r²SCAN run on Ti2Pd2Cu3 (C2/m) finished: modulus of rigidity = 52.0 GPa, Young's modulus = 141 GPa, Poisson's ratio (μ) = 0.36, mass density = 8.60 g/cm^3, inverse volume compressibility = 166 GPa, elastic anisotropy index Aᵁ = 3.6
r²SCAN+rVV10 run on BaRuP (P4/nmm) finished: modulus of rigidity = 20.5 GPa, Young's modulus = 52.9 GPa, Poisson's ratio (μ) = 0.29, mass density = 5.54 g/cm^3, inverse volume compressibility = 34.0 GPa, elastic anisotropy index Aᵁ = 15
r²SCAN run on GeNb2O6 (R3) finished: modulus of rigidity = 46.3 GPa, Young's modulus = 112 GPa, Poisson's ratio (μ) = 0.21, mass density = 4.79 g/cm^3, inverse volume compressibility = 61.6 GPa, elastic anisotropy index Aᵁ = 0.46
r²SCAN run on Mn3GaB (Pm-3m) finished: modulus of rigidity = 81 GPa, Young's modulus = 192 GPa
r²SCAN run on Ag8Sb (I4/mmm) finished: modulus of rigidity = 22.7 GPa, Young's modulus = 63.1 GPa, Poisson's ratio (μ) = 0.39, mass density = 10 g/cm^3, inverse volume compressibility = 95.6 GPa, elastic anisotropy index Aᵁ = 1.9
r²SCAN run on Hf4N3 (I4/mmm) finished: modulus of rigidity = 102 GPa, Young's modulus = 268 GPa, Poisson's ratio (μ) = 0.31, mass density = 13.6 g/cm^3, inverse volume compressibility = 237 GPa, elastic anisotropy index Aᵁ = 0.89
r²SCAN run on Ni4Sb3Te2 (P-6m2) finished: modulus of rigidity = 23 GPa, Young's modulus = 61 GPa
r²SCAN run on Nb2Te2Se (C2/m) finished: modulus of rigidity = 37.8 GPa, Young's modulus = 90.7 GPa, Poisson's ratio (μ) = 0.20, mass density = 7.30 g/cm^3, inverse volume compressibility = 38.9 GPa, elastic anisotropy index Aᵁ = 2.2
r²SCAN run on KHfSb (P4/nmm) finished: modulus of rigidity = 15 GPa, Young's modulus = 38 GPa
r²SCAN run on La2In3 (P4/mbm) finished: modulus of rigidity = 26.7 GPa, Young's modulus = 68.7 GPa, Poisson's ratio (μ) = 0.29, mass density = 6.82 g/cm^3, inverse volume compressibility = 52.9 GPa, elastic anisotropy index Aᵁ = 0.93
r²SCAN run on β-lithium metatitanate (C2/c) finished: modulus of rigidity = 80 GPa, Young's modulus = 196 GPa
r²SCAN run on SrRhAsO6 (P312) finished: modulus of rigidity = 49.5 GPa, Young's modulus = 130 GPa, Poisson's ratio (μ) = 0.31, mass density = 5.07 g/cm^3, inverse volume compressibility = 103 GPa, elastic anisotropy index Aᵁ = 1.3
r²SCAN+rVV10 run on SiSe (Cmc21) finished: modulus of rigidity = 21 GPa, Young's modulus = 51 GPa
r²SCAN run on Sc6SiSe5 (C2/m) finished: modulus of rigidity = 51 GPa, Young's modulus = 127 GPa
r²SCAN+rVV10 run on C4H5N3S (P-1) finished: modulus of rigidity = 5.3 GPa, Young's modulus = 14.2 GPa, Poisson's ratio (μ) = 0.33, mass density = 1.57 g/cm^3, inverse volume compressibility = 12.2 GPa, elastic anisotropy index Aᵁ = 7.4
r²SCAN run on Sr2Pt3Zn4Sn (P-4m2) finished: modulus of rigidity = 28.2 GPa, Young's modulus = 76.6 GPa, Poisson's ratio (μ) = 0.36, mass density = 9.34 g/cm^3, inverse volume compressibility = 87.9 GPa, elastic anisotropy index Aᵁ = 0.15
r²SCAN+rVV10 run on rubidium cadmium trichloride (RbCdCl3) (Pnma) finished: modulus of rigidity = 12.3 GPa, Young's modulus = 31.8 GPa, Poisson's ratio (μ) = 0.29, mass density = 3.80 g/cm^3, inverse volume compressibility = 25.1 GPa, elastic anisotropy index Aᵁ = 0.51
r²SCAN run on NaClO2 (C2/c) finished: modulus of rigidity = 14.2 GPa, Young's modulus = 36.4 GPa, Poisson's ratio (μ) = 0.28, mass density = 2.55 g/cm^3, inverse volume compressibility = 24.6 GPa, elastic anisotropy index Aᵁ = 2.0; vs experiment: density = 2.468 g/cm³
r²SCAN+rVV10 run on CdBe4Te5 (I-4m2) finished: modulus of rigidity = 32.3 GPa, Young's modulus = 81.5 GPa, Poisson's ratio (μ) = 0.26, mass density = 5.31 g/cm^3, inverse volume compressibility = 56.5 GPa, elastic anisotropy index Aᵁ = 0.31
r²SCAN+U+rVV10 run on WOI3 (P42/mnm) finished: modulus of rigidity = 19.5 GPa, Young's modulus = 48.0 GPa, Poisson's ratio (μ) = 0.23, mass density = 6.32 g/cm^3, inverse volume compressibility = 17.5 GPa, elastic anisotropy index Aᵁ = 8.0
r²SCAN run on La6Zn5Ga (Cmmm) finished: modulus of rigidity = 26.5 GPa, Young's modulus = 67.6 GPa, Poisson's ratio (μ) = 0.27, mass density = 6.41 g/cm^3, inverse volume compressibility = 49.6 GPa, elastic anisotropy index Aᵁ = 0.72
r²SCAN run on Al2Si6C7O (Pmc21) finished: modulus of rigidity = 165 GPa, Young's modulus = 393 GPa
r²SCAN+rVV10 run on beta-PdBi2 finished: modulus of rigidity = 16.6 GPa, Young's modulus = 45.7 GPa, Poisson's ratio (μ) = 0.38, mass density = 11.8 g/cm^3, inverse volume compressibility = 59.6 GPa, elastic anisotropy index Aᵁ = 0.28; vs experiment: density = 11.87 g/cm³ (β, X-ray density)
r²SCAN+rVV10 run on Al2Si2O5(OH)4 (Cc) finished: modulus of rigidity = 24.1 GPa, Young's modulus = 62.3 GPa, Poisson's ratio (μ) = 0.29, mass density = 2.67 g/cm^3, inverse volume compressibility = 47.0 GPa, elastic anisotropy index Aᵁ = 17; vs experiment: density = 2.602 g/cm³ (nacrite, 298 K, X-ray); Al2Si2O5(OH)4 (kaolinite, P1): shear modulus = 19.7 GPa, Young's modulus = 51.97 GPa, Poisson's ratio = 0.319, bulk modulus = 47.9 GPa
r²SCAN run on Ti4InC2As (P-6m2) finished: modulus of rigidity = 94.5 GPa, Young's modulus = 235 GPa, Poisson's ratio (μ) = 0.24, mass density = 5.94 g/cm^3, inverse volume compressibility = 151 GPa, elastic anisotropy index Aᵁ = 0.09
r²SCAN run on NbNi6Zn5 (P2/m) finished: modulus of rigidity = 57.4 GPa, Young's modulus = 155 GPa, Poisson's ratio (μ) = 0.35, mass density = 8.85 g/cm^3, inverse volume compressibility = 174 GPa, elastic anisotropy index Aᵁ = 3.6
r²SCAN+rVV10 run on Ba2AgAsTe (P63/mmc) finished: modulus of rigidity = 26 GPa, Young's modulus = 66 GPa
r²SCAN run on Ca2HfPt7As3 (I-4m2) finished: modulus of rigidity = 45.6 GPa, Young's modulus = 124 GPa, Poisson's ratio (μ) = 0.36, mass density = 12.8 g/cm^3, inverse volume compressibility = 145 GPa, elastic anisotropy index Aᵁ = 0.04
r²SCAN+rVV10 run on InGa2As3 (Cc) finished: modulus of rigidity = 39.9 GPa, Young's modulus = 100 GPa, Poisson's ratio (μ) = 0.26, mass density = 5.47 g/cm^3, inverse volume compressibility = 69.2 GPa, elastic anisotropy index Aᵁ = 0.53
r²SCAN+rVV10 run on half-Heusler MgCuSb finished: modulus of rigidity = 45.2 GPa, Young's modulus = 114 GPa
r²SCAN run on V3Sb(PO4)6 (P1) finished: modulus of rigidity = 46.6 GPa, Young's modulus = 112 GPa, Poisson's ratio (μ) = 0.20, mass density = 3.22 g/cm^3, inverse volume compressibility = 61.7 GPa, elastic anisotropy index Aᵁ = 0.83
r²SCAN run on Sr2CuAsN (P21/m) finished: modulus of rigidity = 32.1 GPa, Young's modulus = 81.8 GPa, Poisson's ratio (μ) = 0.27, mass density = 4.96 g/cm^3, inverse volume compressibility = 59.6 GPa, elastic anisotropy index Aᵁ = 0.12